Q: What does HSE06 + SOC give for electrons in the conduction band of magnesium selenate (MgSeO<sub>4</sub>) (Cmcm, orthorhombic)?
A: The highest power factor normalised by the relaxation time at 300 K is 3.0 ×10¹⁰ W/(m K² s), the highest power factor normalised by the relaxation time at 600 K is 8.2 ×10¹⁰ W/(m K² s) and the highest power factor normalised by the relaxation time at 900 K is 15 ×10¹⁰ W/(m K² s).

Q: What does r2SCAN meta-GGA give for a neutral missing indium atom in intermetallic SrPdIn<sub>4</sub> (Cmcm, orthorhombic) (site 4c at 0 0.57 0.25, In-rich)?
A: The formation energy before geometry optimization is 1.16 eV and the change in total magnetic moment is 0.0 Bohr magnetons.

Q: What does HSE06 hybrid DFT give for Al<sub>2</sub>(HPO<sub>3</sub>)<sub>3</sub>·4H<sub>2</sub>O (P2<sub>1</sub>, monoclinic)?
A: The calculated smallest direct gap is 7.83 eV and the calculated energy gap including spin-orbit interaction is 7.80 eV.

Task: estimate the r2SCAN meta-GGA result for Y3NiIr2In3 (P-62m).
Answer: DOS at E<sub>F</sub> with SOC 0.56 per eV per atom